First-principles data

Calculations on Fe as a dilute alloying solute in C54 TiGe₂ (Fddd, #70) with r²SCAN (remark: it replaces Ge; with a chemical potential of 0.0 eV for the replaced atom) yield a solution energy relative to the elemental solute of 1.03 eV.
Calculations on Ir as a dilute alloying solute in tetragonal SrNi₄Sn₂ (I4/mcm, #140) with r²SCAN (remark: it replaces Ni; with a chemical potential of 0.0 eV for the replaced atom) yield a solution energy relative to the elemental solute of 0.03 eV.
With r²SCAN, we obtain for dilute boron at the silicon position in tetragonal Zr₂Si (I4/mcm, #140) (remark: with a chemical potential of -2.48 eV for the replaced atom) a solution energy relative to the elemental solute of -0.66 eV.
Calculations on Ga as a dilute alloying solute in tetragonal CaRu₂Ge₂ (I4/mmm, #139) with r²SCAN (remark: it replaces Ge; with a chemical potential of -1.0 eV for the replaced atom) yield a solution energy relative to the elemental solute of -0.37 eV.
Calculations on Hf as a dilute alloying solute in Cu3Ti-type Cu₃Sn with r²SCAN (remark: it replaces Sn; with a chemical potential of 0.0 eV for the replaced atom) yield a solution energy relative to the elemental solute of -0.13 eV.
Calculations on a dilute Si solute in HfNi4P2 (P42/mnm) with r²SCAN (remark: it replaces P; with a chemical potential of -1.81 eV for the replaced atom) yield a solution energy relative to the elemental solute of -1.28 eV.
With r²SCAN, we obtain for Al as a dilute alloying solute in tetragonal Sr₂RhO₄ (I4₁/acd, #142) (remark: it replaces Rh; with a chemical potential of -1.2 eV for the replaced atom) a solution energy relative to the elemental solute of -6.78 eV.
Calculations on Al as a dilute alloying solute in AlB2-type MgB₂ (P6/mmm, #191) with r²SCAN (remark: it replaces Mg; with a chemical potential of -0.22 eV for the replaced atom) yield a solution energy relative to the elemental solute of -0.08 eV.
With r²SCAN, we obtain for Zn as a dilute alloying solute in rocksalt ZrN (Fm-3m, #225) (remark: it replaces Zr; with a chemical potential of -2.72 eV for the replaced atom) a solution energy relative to the elemental solute of 1.01 eV.
Calculations on W as a dilute alloying solute in cubic NbN with r²SCAN (remark: it replaces Nb; with a chemical potential of -0.69 eV for the replaced atom) yield a solution energy relative to the elemental solute of 1.97 eV.
With r²SCAN, we obtain for Nb as a dilute alloying solute in eta-Ti₃Cu₃O (remark: it replaces Ti; with a chemical potential of -0.38 eV for the replaced atom) a solution energy relative to the elemental solute of 0.48 eV.